{"compound": "Rh2GeSb", "space_group": "Pmc21", "system": "121Sb Mössbauer spectrum", "method": "DFT (r2SCAN)", "isomer shift against InSb (Sb) [mm/s]": 1.54, "quadrupole coupling (Sb) [mm/s]": 4.72, "field gradient Vzz (Sb) [×10²¹ V/m²]": -10.8, "field gradient's asymmetry (Sb)": 0.77}
{"compound": "scandium manganese cobalt germanide (ScMnCoGe2)", "space_group": "I-4m2", "method": "DFT (r2SCAN)", "absorption of a small sphere in water (400 to 700 nm) [μm²/μm³]": 16, "absorption of a small sphere in water (700 to 1350 nm) [μm²/μm³]": 5.7}
{"compound": "junction between SrHfO3 and SrSn0.75Hf0.25O3 (substrate: PrScO3(001))", "method": "a dielectric-dependent hybrid + spin-orbit coupling", "hole barrier from the first layer into the second [eV]": 0.151, "calculated first layer's gap [eV]": 6.371, "calculated second layer's gap [eV]": 5.359}
{"compound": "ordered Mg0.5Zn0.5In2O4", "space_group": "F-43m", "system": "-1.5% [111] uniaxial strain", "method": "PET-OMAD-S (machine-learned potential)", "volume [Å³ per atom]": 12.7}
{"compound": "WMo2 intermetallic", "space_group": "Cmme", "method": "DFT (PBEsol)", "remark": "doubtful", "resistivity at 300 K [μΩ cm]": 6.0}
{"compound": "Tl3CrSb2Se6", "space_group": "C2/m", "method": "r2SCAN+rVV10", "mean electron mass [electron masses]": 0.39}
{"compound": "SrAs2P", "space_group": "C2/m", "method": "DFT (r2SCAN)", "states at the Fermi level [per eV per atom]": 0.014}
{"compound": "Zn3Al2 intermetallic", "space_group": "P21/m", "method": "DFT (r2SCAN)", "shear modulus [GPa]": 31.8, "Young's modulus [GPa]": 85.4, "Poisson ratio": 0.34, "density [g/cm³]": 5.50, "hydrostatic bulk modulus [GPa]": 89.3, "universal anisotropy index": 2.5}
{"compound": "chiolite (Na5Al3F14)", "method": "DFT (r2SCAN)", "mean Bader basin volume (Na) [Å³]": 8.5, "mean Bader basin volume (Al) [Å³]": 3.0, "mean Bader basin volume (F) [Å³]": 14.2}
{"compound": "C17H12N2O4", "space_group": "P-1", "method": "r2SCAN+rVV10", "energy of formation [eV per atom]": -0.11}
{"compound": "ordered Mg0.4Zn0.6Se0.2S0.8", "space_group": "I-4m2", "method": "DFT (r2SCAN)", "electron mass (in the ab plane) [m_e]": 0.23, "electron mass (along c) [m_e]": 0.24}
{"compound": "Y8CP3Te4", "space_group": "R-3m", "method": "r2SCAN+rVV10", "volume [Å³ per atom]": 24.9}
{"compound": "Ti3WAl2Si6", "space_group": "Cm", "system": "(001) surface, slab: large", "method": "RPBE", "adsorption energy of CO by RPBE [eV]": -1.06}
{"compound": "Ag3InAl intermetallic", "space_group": "P21/c", "method": "DFT (r2SCAN)", "volume [Å³ per atom]": 18.0}
{"compound": "thallium lanthanum cerium sulfide (Tl2LaCeS4)", "space_group": "P2/m", "method": "r2SCAN+rVV10 shifted to the HSE06 gap", "calculated onset above band gap [eV]": 0.33, "onset of direct absorption at 10 per μm [eV]": 5.06, "direct absorption at 589 nm [per μm]": 0.00, "efficiency of an ideal solar cell 0.5 μm thick by direct absorption [%]": 4.8}
{"compound": "interface between a-Ga0.6Zr0.4O1.46N0.16 and 1L-WSe2", "method": "dielectric-dependent PBE0", "remark": "a learned potential made the glass; this method failed its lab check", "calculated insulator gap [eV]": 4.879}